Calculated properties

| Formula | Space group | Case | Theory | Remark | Result |
|---|---|---|---|---|---|
| La3Zn2Ga | Cmmm | - | r2SCAN | - | E_form -0.43 eV per atom |
| Li2Ba7SrMn2W2Te2O24 | R3m | - | r²SCAN+U | - | maximum magnetic moment on an individual atom 4.19 Bohr magnetons; volume magnetization μ0M 0.00 T; lowest energy among non-FM spin configurations, referenced to FM -8 meV per magnetic atom |
| BaRh4P2 | P42/mnm | - | r2SCAN | - | average Bader charge of Ba 1.20 e; average Bader charge of Rh -0.14 e; average Bader charge of P -0.33 e |
| TiCu3S4 | I-42m | - | r2SCAN | - | E_form -0.76 eV per atom |
| MgNi5Ga4 | P4/mmm | - | r2SCAN | - | Ni 3d PDOS at EF (states/eV/Ni atom) 0.58; Ga 4s PDOS at EF (states/eV/Ga atom) 0.054; Ga 4p PDOS at EF (states/eV/Ga atom) 0.26 |
| FeCoAl2 | P4/mmm | (001) biaxial strain, ε∥ = +2.25% | PBEsol | - | unit-cell edge length a 2.894 angstrom; lattice parameter c 5.576 angstrom |
| ordered CdSe0.5S0.5 | P3m1 | neodymium-on-cadmium substitution (Nd_Cd), crystallographic site 1a located at 0, 0, 0 | HSE06 | 4f levels left out | (+/0) thermodynamic transition level above the valence band edge 1.71 eV; (+/0) thermodynamic transition level below the conduction band edge 0.02 eV |
| Cu2HgSiSe2Te2 | Aem2 | - | PBEsol+D3 | doubtful: it includes the strain energy of another functional's geometry | ΔE relative to the Fmm2 configuration 28.50 meV/atom |
| Ba2CrNbO6 | Fm-3m | -1.6% [111] uniaxial strain | HSE06 | not the ground state | maximum spin magnetic moment on a single atom 2.797 Bohr magnetons |
| BaCuSb | P63/mmc | - | r²SCAN+rVV10 | - | color coordinate L* 74; a* -2; colour coordinate b* 13; chroma (C*ab) 13 |
| Ta2PtSe2S4 | C2/m | - | r²SCAN+rVV10 | - | Fermi-level DOS including spin-orbit effects 0.12 per eV per atom |
| MoRu5 | Cm | - | r2SCAN | - | ε1 at 633 nm 3.2; imaginary part of the relative permittivity at 633 nm 49 |
| Ta2Fe3Pt4 | C2/m | - | r2SCAN | metallic, and in good metals electrons carry most of the heat | bulk/shear modulus ratio 2.73; P-wave velocity VP 4.56 km s⁻¹; transverse elastic wave velocity vt 2.26 km s⁻¹; Debye-averaged speed of sound 2.54 km s⁻¹; Debye temperature (ΘD) 308 K; amorphous limit of the lattice thermal conductivity 0.84 W m⁻¹ K⁻¹ |
| Pb3SnTe4 | Cmmm | - | r²SCAN+rVV10 | without spin-orbit coupling | computed E_gap 0.55 eV |
| RhTi3Se6 | R-3 | - | r2SCAN | - | E_form -1.17 eV per atom |
| Ru4InSb12 | Im-3 | - | r2SCAN | - | g(EF) 0.91 per eV per atom |